Computed values

According to HSE06 hybrid DFT, a Zn_Cu center in cuprous oxide (Pn-3m) has a (+/0) CTL above the VBM of 1.38 eV, a (+/0) CTL below the CBM of 0.65 eV, a (0/-) CTL above the VBM of 2.01 eV and a (0/-) CTL below the CBM of 0.02 eV.